Formula; Symmetry; Method; Result
cubic Ca3MgN; Pm-3m; HSE06 hybrid DFT; conventional cell volume (Z = 1) 125.6 Å³
cubic RuCoGa2; Fm-3m; r2SCAN meta-GGA; conventional cell volume (Z = 4) 201.1 Å³
rhombohedral RbZn2(BO3)Cl2; R32; r2SCAN meta-GGA; "conventional cell volume (hexagonal axes) 586.2 Å³; number of formula units Z 3"
rhombohedral Al6GaP3As4; R3m; r2SCAN meta-GGA; "conventional cell volume (hexagonal axes) 916.9 Å³; number of formula units Z 3"
cubic double perovskite lead scandium antimonate; -; r2SCAN meta-GGA; "conventional cell volume 532.8 Å³; number of atoms in the cell 40; volume per atom 13.32 Å³"
TiAgCuSn; F-43m; DFT (PBEsol); "conventional cell volume (16 atoms) 262.9 Å³; volume per atom 16.43 Å³"
tetragonal HfTa2C3; I4/mmm; MACE-MPA-0 (machine-learned potential); "conventional cell volume 138.8 Å³; number of formula units Z 2"
monoclinic Sr5Ca2; C2/c; r2SCAN meta-GGA; "conventional cell volume 1473 Å³; number of atoms in the cell 28"
trigonal CsHgBiF6; P312; r2SCAN meta-GGA; "conventional cell volume 209.0 Å³; number of atoms in the cell 9"
monoclinic PdAuF5; Cm; r2SCAN meta-GGA; conventional cell volume (Z = 4) 446.9 Å³
monoclinic LaIn2BiSe4; P2/m; MACE-MPA-0 (machine-learned potential); conventional cell volume (8 atoms) 251.8 Å³
trigonal Cu4Mg5S7; P-3m1; r2SCAN meta-GGA; "conventional cell volume 259.4 Å³; number of formula units Z 1; volume per atom 16.21 Å³"
monoclinic InGa2AlAs4; Pm; PBE+D3; "conventional cell volume 196.7 Å³; number of atoms in the cell 8"
triclinic AgCuF3; P-1; r2SCAN meta-GGA; "conventional cell volume 248.4 Å³; number of formula units Z 4; volume per atom 12.42 Å³"
Sn4Te3SeH4I4; R3m; rVV10; "conventional cell volume (hexagonal axes) 1313 Å³; number of formula units Z 3"
AgBi2SbO6; R-3m; r2SCAN+rVV10; "conventional cell volume (hexagonal axes, Z = 3) 495.6 Å³; volume per atom 16.52 Å³"
tetragonal HfZrCN; P4/nmm; r2SCAN meta-GGA; conventional cell volume (8 atoms) 98.40 Å³
monoclinic La2YIn3Te6; C2/m; DFT (PBEsol); "conventional cell volume 818.3 Å³; number of formula units Z 2; volume per atom 34.09 Å³"
orthorhombic chromium antimony trisulfide; Pnma; r2SCAN meta-GGA; "conventional cell volume (20 atoms) 417.8 Å³; volume per atom 20.89 Å³"
rhombohedral LiIn2P2; R-3m; r2SCAN meta-GGA; "conventional cell volume (hexagonal axes) 689.4 Å³; number of formula units Z 6"
tetragonal Sr4PbS5; I4/mmm; DFT (PBEsol); "conventional cell volume 528.7 Å³; number of atoms in the cell 20"
wurtzite GaSb; P63mc; DFT (PBE); "conventional cell volume 119.9 Å³; number of atoms in the cell 4"
LaHg2Cd; Fm-3m; DFT-LDA; conventional cell volume (16 atoms) 379.7 Å³
hexagonal GaNbO2; P-6m2; r2SCAN meta-GGA; conventional cell volume (Z = 1) 48.72 Å³